First-principles data

r2SCAN+rVV10 gives Sc6GeTe5 (C2/m) a total magnetic moment per atom of 0.00 μB/atom.

OFR2 predicts that rhombohedral Ga₃Al₂P₂N₃ (R3m) has an electronic density of states near the Fermi level (within about 0.2 eV) of 0.074 states/eV per atom.

r²SCAN predicts that orthorhombic Cu₃ScO₆ (Cmmm) has a me* of 2.60 m₀.

r2SCAN+U gives monoclinic SrCa₇Mn₈O₂₃ (Pm) a total magnetic moment per atom of 0.67 μB/atom.

r²SCAN gives orthorhombic Ca₂ZnGa (Amm2) an absorptive part of the interband relative permittivity at 3 eV of 6.5 and an absorptive part of the interband relative permittivity at 5 eV of 4.6.

r²SCAN gives trigonal Ce₅Cu₁₉P₁₂ (P31m) an orbital-resolved DOS at EF for Ce 5d (eV⁻¹ per Ce atom) of 0.22, an orbital-resolved DOS at EF for Ce 4f (eV⁻¹ per Ce atom) of 2.31, an orbital-resolved DOS at EF for Cu 3d (eV⁻¹ per Cu atom) of 0.079 and an orbital-resolved DOS at EF for P 3p (eV⁻¹ per P atom) of 0.20.

r2SCAN+rVV10 gives Rb3Ce2ScSe6 (C2/m) an E_hull of 19 meV atom⁻¹, a cohesive energy Ec of 4.58 eV atom⁻¹ and a mass density of 4.71 g/cm^3.

r²SCAN gives the (001) orthorhombic TaMnIrPt surface (Pmmm) (top layer MnPt, then TaIr) a work function Φ of 4.60 eV.

r2SCAN+U predicts that tetragonal BaCu₄VO(PO₄)₄ (P42₁2) has an electron density-of-states effective mass of 20 m₀, an effective density of states in the conduction band at 300 K of 2.3e+21 cm⁻³, a separation between the lowest conduction band and the next one of the same spin of 0.00 eV, a hole density-of-states effective mass of 18 m₀, a Nv at 300 K of 2e+21 cm⁻³ and an E(VB) − E(VB−1) in the spin channel of the valence-band maximum of 0.00 eV.

r²SCAN predicts that Ca(HSeO3)2·H2O (P-1) has a root-mean-square displacement of selenium atoms along a at 298 K of 0.112 Å, a square root of the b-axis mean-square displacement of Se at 298 K of 0.100 Å, a r.m.s. amplitude of thermal vibration of Se along the c-axis at T = 298 K of 0.102 Å, a root-mean-square displacement of oxygen atoms along a at 298 K of 0.138 Å, a square root of the b-axis mean-square displacement of O at 298 K of 0.129 Å and a r.m.s. amplitude of thermal vibration of O along the c-axis at T = 298 K of 0.128 Å.

r2SCAN+rVV10 gives Cs2RbTlI4 (P2/m) a calculated energy band gap of 3.78 eV.

r²SCAN gives tetragonal Mn₂CoB₂ (P4/mbm) an absorptive part of the interband relative permittivity at 3 eV of 17 and an absorptive part of the interband relative permittivity at 5 eV of 7.9.